DFT results

Within r2SCAN, Sc6SnGeN in F-43m, cubic is found to have a volume of the unit cell of 696.6 Å³ and a number of atoms in the cell of 36.
Within r2SCAN, AgHg3 in P-6m2, hexagonal is found to have a volume of the unit cell of 89.20 Å³ and a number of formula units Z of 1.
Within HSE06, Hf3MnN in Cmcm, orthorhombic is found to have a volume of the unit cell (Z = 4) of 311.8 Å³.
Within r²SCAN+D3(BJ), LaScO4 in Cm is found to have a volume of the unit cell (Z = 2) of 154.4 Å³.
Within r²SCAN+rVV10, Ca3Fe2O5Br2 in I4/mmm is found to have a volume of the unit cell (Z = 2) of 371.5 Å³.
Within PBE+U, FeNi2O4 in Fd-3m, cubic is found to have a volume of the unit cell of 584.6 Å³ and a number of formula units Z of 8.
Pd6SnBi in P4/mmm, tetragonal was studied in r2SCAN, where its volume of the unit cell (Z = 1) equals 133.1 Å³.
Within MS-B86bl, LiAg2TaSe4 in P-42m, tetragonal is found to have a volume of the unit cell of 246.4 Å³ and a number of atoms in the cell of 8.
ZrSiO4 in P6_3mc, hexagonal was studied in PET-OMat-S (machine-learned potential), where its volume of the unit cell equals 285.1 Å³, its number of formula units Z equals 2 and its volume per atom equals 23.76 Å³.
Within r²SCANh, Cu15RhB16S32 in P-4 is found to have a volume of the unit cell of 900.5 Å³ and a number of atoms in the cell of 64.
Within PBEsol, Pb5Ge3O11 in P3 is found to have a volume of the unit cell of 972.4 Å³ and a number of atoms in the cell of 57.
Within r²SCAN+rVV10, Rb4ScNp3Te8 in R-3m, rhombohedral is found to have a volume of the unit cell (hexagonal axes, Z = 3) of 1804 Å³ and a volume per atom of 37.58 Å³.
Within rev-vdW-DF2, Sn2Sb in R-3m, rhombohedral is found to have a volume of the unit cell (hexagonal axes) of 533.0 Å³ and a number of formula units Z of 6.
La6SbAs3Se2 in C2, monoclinic was studied in r²SCAN+SOC, where its volume of the unit cell (24 atoms) equals 725.4 Å³ and its volume per atom equals 30.23 Å³.
Within HSE06, Fe5Pt3 in I4/mmm, tetragonal is found to have a volume of the unit cell (Z = 2) of 222.5 Å³.
CdMgZn3S2Te3 in Cm, monoclinic was studied in r²SCAN+rVV10, where its volume of the unit cell equals 525.8 Å³ and its number of formula units Z equals 2.